Simulation summary

r2SCAN gives fergusonite yttrium tantalate (space group No. 15) (+2% uniaxial strain along [100]) a lowest optical phonon at the zone centre (negative if imaginary) of 103.9 cm⁻¹. r2SCAN gives CuPdSe2 (space group No. 2) a states at the Fermi level of 0.44 per eV per atom. r2SCAN gives CaLaMg2Ge2 (space group No. 164) a states at the Fermi level per eV per atom of its element (Ca 3d) of 0.34, a states at the Fermi level per eV per atom of its element (La 5d) of 1.06, a states at the Fermi level per eV per atom of its element (La 4f) of 0.078, a states at the Fermi level per eV per atom of its element (Ge 4s) of 0.007 and a states at the Fermi level per eV per atom of its element (Ge 4p) of 0.11. r2SCAN gives Ba2PdPt3As4 (space group No. 115) a density of 9.99 g/cm³. r²SCAN shifted to the HSE06 gap predicts that AgZn2WO6 (space group C2/m) has a refractive index at long wavelengths of 2.42, an electronic permittivity of 5.86, a birefringence at long wavelengths of 0.453, a birefringence at 589 nm of 0.751 and an onset of direct absorption at 1 per μm of 2.01 eV. HSE06+SOC predicts that holes in CaSn4Te5 (space group I4/mmm) has a highest power factor over relaxation time (with a coefficient of at least 100 microvolt per K, 300 K) of 5.5 ×10¹⁰ W/(m K² s) and a highest power factor over relaxation time (with a coefficient of at least 100 microvolt per K, 600 K) of 43 ×10¹⁰ W/(m K² s). LDA gives Ta4WSSe9 (space group No. 160) (remark: doubtful: it includes the strain energy of another functional's geometry) a formation energy of -0.78 eV/atom. r²SCAN+rVV10 predicts that 121Sb Mössbauer spectroscopy of SnSb2O3Br2 (space group No. 11) has an isomer shift against InSb (Sb) of -4.35 mm/s, a quadrupole coupling (Sb) of 17.21 mm/s, a field gradient Vzz (Sb) of -39.3 ×10²¹ V/m² and a field gradient's asymmetry (Sb) of 0.33. r2SCAN predicts that ZnGaAlS4 (space group No. 82) has a strongest Raman line of 228 cm-1, a strongest Raman line percent of area of 66, a strongest Raman line efficiency of 800 ×10⁻⁹ per cm per sr, a total Raman efficiency of 1200 ×10⁻⁹ per cm per sr and a mean electronic permittivity of 5.10. r2SCAN gives Y3InO6 (space group No. 36) (at 300 K) a frequency below which heat is carried (50%) of 64 cm-1 and a frequency below which heat is carried (90%) of 203 cm-1. r²SCAN+rVV10 predicts that MnSb2Se4 (space group No. 12) has a hole mass (along b) of 0.47 m_e, a hole mass (at 18° from a) of 1.3 m_e and a hole mass (at 18° from the normal to the ab plane) of 6.4 m_e. HSE06 predicts that Mn3Sb5O9I3 (space group P-1) has a computed band gap of 3.20 eV. r²SCAN+rVV10 predicts that C14H11LiO4 (space group No. 2) has a formation energy of -0.38 eV/atom. r²SCAN+rVV10 predicts that Sn7GeAs8Se8 (space group No. 3) (at 2 GPa) has a computed band gap of 1.32 eV. r2SCAN gives TaNi3 on AlGaAs2(001) an interface energy of 1.20 J/m². r²SCAN+SOC predicts that Fe2Pt5 (space group No. 15) has a magnetic anisotropy constant of 4.09 MJ/m³, a magnetic anisotropy energy of 1.3 meV per magnetic atom, a magnetic hardness parameter of 2.34, a bound on the energy product of 187 kJ/m³ and a spin magnetisation of 0.97 T. r2SCAN gives RbAgF4 (space group I4/mcm) an energy above hull of 9 meV/atom, a cohesive energy of 3.10 eV/atom and a density of 4.08 g/cm³. r²SCAN+rVV10 gives NbSe2S (space group P21/m) a unscreened plasma energy of free electrons of 4.82 eV, a least unscreened plasma energy over polarisations of 1.65 eV, a lowest plasmon of 20.33 eV, a sunlight absorbed by an opaque piece of 56 % and a width of hyperbolic range of 0.98 eV. HSE06+SOC gives hole carriers in La3Y13O24 (space group No. 5) a Seebeck coefficient at 600 K (doping 1e+18 per cm³) of 722 μV/K, a Seebeck coefficient at 600 K (doping 1e+19 per cm³) of 524 μV/K, a Seebeck coefficient at 600 K (doping 1e+20 per cm³) of 326 μV/K and a Seebeck coefficient at 600 K (doping 1e+21 per cm³) of 129 μV/K. r²SCAN+SOC predicts that Rb3La3S3Te2Se (space group No. 8) has a formation energy of -2.02 eV/atom. r2SCAN predicts that ScZr2Ir3 (space group P4/mmm) has a shear modulus of 51.5 GPa, a Young's modulus of 142 GPa, a Poisson ratio of 0.38, a density of 12.7 g/cm³, a hydrostatic bulk modulus of 190 GPa and a universal anisotropy index of 2.2. r²SCAN+rVV10 predicts that C5H12N2O (space group No. 14) has an energy above hull of 52 meV/atom, a cohesive energy of 4.27 eV/atom and a density of 1.24 g/cm³. r²SCAN with HSE06 band edges predicts that FeW/ZrO2 (remark: a learned potential made the glass; doubtful) has a hole barrier of 3.745 eV. r2SCAN predicts that calcium orthostannate (010) (space group No. 55) (terminated by O over Ca, from the bulk band edges) has a surface ionization energy of 5.28 eV. r²SCAN+rVV10 gives CaYAgTe3 (space group No. 62) (at 300 K) a median free path (heat carriers) of 41 nm, a median speed (heat carriers) of 1.7 km/s and a median lifetime (heat carriers) of 21 ps. r2SCAN gives Sr3NpO6 (space group No. 148) a magnetic moment of 0.00 μB/atom. r²SCAN+rVV10 predicts that C2H10K4N2OPbSe4 (space group No. 2) has a mean Bader charge (K) of 0.82 e, a mean Bader charge (Pb) of 0.93 e, a mean Bader charge (C) of 0.35 e, a mean Bader charge (O) of -1.29 e, a mean Bader charge (N) of -1.14 e and a mean Bader charge (H) of 0.27 e. r2SCAN predicts that SnTe3 (11-26) (space group No. 166) (remark: perhaps lowered by a distortion) has a surface energy of 0.04 J/m2. PBEsol gives Sn2Si (space group No. 156) a formation energy of 0.13 eV/atom. SG4 predicts that an aluminum atom occupying a germanium lattice site in Mg2Rh5B2Ge (space group No. 127) (1 in 4) (remark: doubtful: it includes the strain energy of another functional's geometry) has a substitution energy of -0.55 eV. r²SCAN+SOC gives Sc2BiS (space group No. 12) a volume of 21.9 Å³/atom. r²SCAN+rVV10 predicts that AlInN2(100) [Pmc21] [wurtzite (11-20)] covered by MoB2(10-14) [R-3m] (remark: this method failed a lab check: work of separation) has a work of separation of 2.38 J/m².